{"formula": "LiAlHf2O6", "sg": "Pmm2", "xc": "PBEsol", "cell volume [Å³]": 125.2, "number of formula units Z": 1}
{"formula": "Br4Fr2IP", "sg": "I4mm, No. 107", "xc": "r2SCAN+SOC", "unit cell volume [Å³]": 683.9, "number of formula units Z": 2}
{"formula": "CuF5Rb3", "sg": "P4/mbm, No. 127", "xc": "r2SCAN", "cell volume (18 atoms) [Å³]": 329.8, "volume per atom [Å³]": 18.32}
{"formula": "V2SeTe", "sg": "C2/m", "xc": "PBEsol", "unit cell volume [Å³]": 288.6, "number of formula units Z": 4, "volume per atom [Å³]": 18.04}